Computed values

We ran r2SCAN on YCo3Ge2 in P6/mmm and found that its absorption of a small sphere in water (400 to 700 nm) is 18 μm²/μm³ and its absorption of a small sphere in water (700 to 1350 nm) is 6.2 μm²/μm³. When Ti4IrAg in P4/mmm is calculated with MS0, the density of states within about 0.2 eV of the Fermi level is 0.478 states/eV per atom.